compound; space group; case; functional; volume per atom [A^3/atom]
Rb2HfSe3; Cmcm, no. 63; nonmagnetic calculation; DFT-PBE; 35.6
AgGa3As2Se2; P-4m2, no. 115; -; r2SCAN+rVV10; 23.5
CuSi4P3; Amm2, no. 38; -; DFT-r2SCAN; 18.4
copper(I) orthovanadate; I-42m, no. 121; -; DFT-r2SCAN; 11.5